According to WC, monoclinic Mg₅HgO₆ [C2/m, monoclinic] has a computed E_gap of 1.6 eV.
According to r2SCAN+rVV10 shifted to the HSE06 gap, trigonal RbLiCeBr₆ [P3̄1c, trigonal] has a refractive index perpendicular to the c axis at 589 nm of 1.98 and a refractive index for 589 nm light polarised parallel to the c-axis of 1.92.
According to PBEsol, monoclinic KNaZnSe₂(001) [C2/c, monoclinic] (8.1 Å thick film) has a surface EA of 2.7 eV.
At the r2SCAN level, monoclinic CuAg₂Zn₆ [C2/c, monoclinic] shows a nearest-neighbour bond length d(Cu–Zn) of 2.47 Å, a Zn–Zn nearest-neighbor distance of 2.55 Å and a nearest-neighbour bond length d(Ag–Zn) of 2.64 Å.
At the r2SCAN + spin-orbit coupling level, holes in CaGaSbO5 [C2/c] shows a Seebeck coefficient α for a doping density of 1e+18/cm³ at 300 K of 668 μV K⁻¹, a Seebeck coefficient α for a doping density of 1e+19/cm³ at 300 K of 470 μV K⁻¹, a Seebeck coefficient α for a doping density of 1e+20/cm³ at 300 K of 277 μV K⁻¹ and a Seebeck coefficient α for a doping density of 1e+21/cm³ at 300 K of 120 μV K⁻¹.
At the r2SCAN with HSE06 band edges level, a La interstitial (Laᵢ) in orthorhombic La₃AlO₆ [Cmc2₁, orthorhombic] shows an emission FWHM at 300 K for hole capture in charge state +2 of 0.58 eV.
According to HSE06, a C dopant on an O site complexed with a Zr dopant on a Si site (C_O–Zr_Si) in quartz (SiO₂) [P3₂21, trigonal] (remark: C_O–Zr_Si(+3) has rearranged away from the named sites; C_O–Zr_Si(+3) may not be converged) has a total magnetic moment in charge state +3 of 1 μ_B.
According to PBEsol, chalcopyrite MgSiP₂ [I4̄2d, tetragonal] (at p = 1.5 GPa) has a min. optical phonon freq. at Γ (imag. as negative) of 110.3 cm-1, an average κL at 300 K of 15.38 W m-1 K-1, a κL perpendicular to c at 300 K of 15.96 W m-1 K-1, a c-axis lattice thermal conductivity at 300 K of 14.23 W m-1 K-1 and an average lattice thermal conductivity of the isotopically pure crystal at 300 K of 15.65 W m-1 K-1.
According to r2SCAN+rVV10, monoclinic C₁₃H₁₄O₅ [P2₁, monoclinic] has a b-axis electron effective mass of 3.1 m₀ and an electron effective mass me* along the a direction of 12 m₀.
At the r2SCAN level, hexagonal LiMgTl [P6₃/mmc, hexagonal] shows a Bader partial charge averaged over Li sites of 0.85 e, a Bader partial charge averaged over Mg sites of 1.31 e and a Bader partial charge averaged over Tl sites of -2.12 e.
According to r2SCAN, cubic Ca₂WInO₆ [Fm3̄m, cubic] has a crystal density of 6.008 g cm⁻³, a ⟨dNN⟩ of 2.140 Å, a lattice parameter along the a axis of 8.067 Å and a mean distance d_avg of the 12 nearest atoms from the Ca site of 2.853 Å.
At the r2SCAN+rVV10 level, monoclinic Na₃Mn₂Te₄ [C2/c, monoclinic] shows a density of states at the Fermi level with spin-orbit coupling of 0.11 per eV per atom.
At the HSE06 + spin-orbit coupling level, free holes in hexagonal LaF₃ [P6₃/mmc, hexagonal] shows a (S²σ/τ)_max at T = 300 K of 13 ×10¹⁰ W/(m K² s), a (S²σ/τ)_max at T = 600 K of 34 ×10¹⁰ W/(m K² s) and a (S²σ/τ)_max at T = 900 K of 50 ×10¹⁰ W/(m K² s).
At the HSE06 level, tetragonal AgIn₃As₂S₂(001) [P4̄m2, tetragonal] (outermost layer half a plane of Ag, subsurface S, from the bulk band edges) shows a surface EA of 5.0 eV.
At the r2SCAN+U+rVV10 shifted to the HSE06 gap level, tetragonal NH₄CrF₄ [P4₂/mbc, tetragonal] shows a long-wavelength limit of the optical refractive index n∞ of 1.52, a high-frequency relative permittivity of 2.30, a 589 nm refractive index of 1.53, a long-wavelength refractive-index anisotropy of 0.019, an optical anisotropy Δn (589 nm) of 0.020 and an Abbe value of 69.
At the r2SCAN level, rhombohedral Y₂Ir₇ [R3̄m, rhombohedral] shows a Bader partial charge averaged over Y sites of 1.83 e and a Bader partial charge averaged over Ir sites of -0.52 e.
According to r2SCAN+rVV10, monoclinic KCuBr₂F [P2₁/m, monoclinic] has a VB1–VB2 splitting in the spin channel of the VBM of 0.18 eV.
According to r2SCAN, tetragonal Nb₆CrRu [I4/mmm, tetragonal] has a nearest-neighbour bond length d(Nb–Cr) of 2.74 Å, a nearest-neighbour bond length d(Nb–Ru) of 2.74 Å and a Nb–Nb nearest-neighbor distance of 2.80 Å.
At the r2SCAN+rVV10 with HSE06 band edges level, a film of chalcopyrite AgAlTe₂(103) on rhombohedral MoS₂(0001) shows a band offset VBM(film) − VBM(substrate) of 0.31 eV and a band offset CBM(film) − CBM(substrate) of 0.86 eV.
According to r2SCAN with HSE06 band edges, a Co dopant on a Zr site (Co_Zr) in rhombohedral CaY₂ZrO₆ [R3, rhombohedral] (remark: further charges may be stable) has a ZPL energy for hole capture by the -2 charge state of 3.18 eV, a relaxation energy for hole capture in charge state -2 of 1.04 eV, an average phonon energy for hole capture in charge state -2 of 54 meV, a lower bound on the HR factor for hole capture at charge -2 of 19.1 and a luminescence band maximum for radiative capture of a hole by the defect with charge -2 of 2.14 eV.
According to r2SCAN, orthorhombic Ti₃Pd₅ [Ibam, orthorhombic] has a real permittivity ε′ at 633 nm of 10 and an ε2 at 633 nm of 23.
According to PBEsol, trigonal Co₂AlGe₂ [P3̄m1, trigonal] (+1% isotropic strain within the (0001) plane) has an electronic density of states near the Fermi level (within about 0.2 eV) of 0.368 states/eV per atom, an E(ε) − E(0) of 2.196 meV atom⁻¹ and an average in-plane stress (tensile positive) of 2.550 GPa.
At the HISS level, tetragonal Ti₂NiLi₅ [I4/mmm, tetragonal] (using the Ti₂NiZn₅ cell parameters) shows a computed E_gap of 0.0 eV.
According to r2SCAN, tetragonal TaMoN [P4/nmm, tetragonal] has an electronic density of states near the Fermi level (within about 0.2 eV) of 0.255 states/eV per atom, a free-carrier plasma energy averaged over all directions of 5.530 eV, an unscreened plasma energy in the basal plane of 6.616 eV, an ωp ∥ c of 2.053 eV, a directionally averaged resistivity–mean free path product of 13.20 10⁻¹⁶ Ω m² and a ρλ figure of merit for basal-plane transport of 9.297 10⁻¹⁶ Ω m².